Simulation summary

We ran DFT (PBEsol) on PdPtSi (space group P-62m) and found that its electrical resistivity of a square nanowire 8 nm wide at 300 K is 37.6 μΩ·cm.